Q: What does PBE+U give for Ba3MgMnO6 in R-3c?
A: The cell volume V (hexagonal axes) is 1007 Å³, the number of atoms in the cell is 66 and the volume per atom is 15.26 Å³.

Q: What does DFT-r2SCAN give for Rb4TlAc3O8 in R-3m?
A: The cell volume V (hexagonal axes, 48 atoms) is 975.4 Å³.

Task: estimate the DFT-PBEsol result for luzonite Ga3AlAs4 in P-43m.
Answer: cell volume V (8 atoms) 181.8 Å³

Task: estimate the DFT-HSE06 result for K2FeO4 in Pnma.
Answer: cell volume V 473.2 Å³ and number of formula units Z 4

Q: What does DFT-HSE06 give for La2CoRhSi6 in Amm2?
A: The cell volume V is 342.6 Å³, the number of formula units Z is 2 and the volume per atom is 17.13 Å³.

Q: What does DFT-r2SCAN give for LiLuPdGe in F-43m?
A: The cell volume V is 262.0 Å³ and the number of formula units Z is 4.

Task: estimate the DFT-PBEsol result for In2Ca2AsSb in P4mm.
Answer: cell volume V (6 atoms) 168.7 Å³

Q: What does r2SCAN+rVV10 give for Mg3In in R-3m?
A: The cell volume V (hexagonal axes, Z = 12) is 1056 Å³.